{"compound": "monoclinic CrO(PO4)", "space_group": "Cc", "method": "r²SCAN+U", "chromium electric field gradient (Vzz) [×10²¹ V/m²]": 11.3, "η of the EFG at Cr": 0.13, "Cr quadrupolar coupling constant CQ (absolute value) [MHz]": 40.9, "highest nuclear quadrupole resonance frequency of chromium [MHz]": 20.5, "phosphorus electric field gradient (Vzz) [×10²¹ V/m²]": 0.74, "η of the EFG at P": 0.19}
{"compound": "CaAgZn2F8", "space_group": "I-4m2", "method": "r2SCAN meta-GGA", "silver electric field gradient (Vzz) [×10²¹ V/m²]": -28.1, "η of the EFG at Ag": 0.00, "calcium electric field gradient (Vzz) [×10²¹ V/m²]": 4.39, "η of the EFG at Ca": 0.00, "Ca quadrupolar coupling constant CQ (absolute value) [MHz]": 4.33, "highest nuclear quadrupole resonance frequency of calcium [MHz]": 0.928}